First-principles data

| Crystal | Space group | Theory | Hole mass 11° off the a-axis [m₀] |
|---|---|---|---|
| YNpCl6 | C2 | r²SCAN+rVV10 | 28 |